DFT results

Calculations on AuSr2Si2 [C2/m] with r²SCAN yield a Drude plasma energy ħΩ_p of 2.45 eV, an rms band velocity at the Fermi level of 3.71 ×10⁵ m/s, a product of resistivity and mean free path of 33.5 ×10⁻¹⁶ Ω m², a smallest intraband plasma frequency of 1.51 eV, a Drude plasma energy (maximum over directions) of 3.34 eV and an electrical resistivity times electron mean free path (ρ·λ) for transport along the best axis of 20.1 ×10⁻¹⁶ Ω m². Calculations on holes in HgNd2O4 [C2/m] with HSE yield a Seebeck coefficient S at T = 300 K and doping concentration 1e+18 cm⁻³ of 720 μV/K, a Seebeck coefficient S at T = 300 K and doping concentration 1e+19 cm⁻³ of 522 μV/K, a Seebeck coefficient S at T = 300 K and doping concentration 1e+20 cm⁻³ of 327 μV/K and a Seebeck coefficient S at T = 300 K and doping concentration 1e+21 cm⁻³ of 145 μV/K. With G0W0 with spin-orbit coupling, we obtain for Si2BAsO8 [P-4] a theoretical E_gap of 7.75 eV. With r2SCAN + SOC, we obtain for NbMnSr2O6 [C2/m] a MAE per unit volume of 1.04 MJ/m³ and a MCA energy of 0.81 meV per magnetic atom.